- RhScO₃ (space group Cmcm, No. 63): r2SCAN number of 3d electrons per scandium atom in filled states 1.2, DOS-weighted average of E − E_VBM over occupied Sc 3d states -4.29 eV, number of 4d electrons per rhodium atom in filled states 7.3, DOS-weighted average of E − E_VBM over occupied Rh 4d states -2.56 eV, number of 2p electrons per oxygen atom in filled states 4.9, DOS-weighted average of E − E_VBM over occupied O 2p states -4.27 eV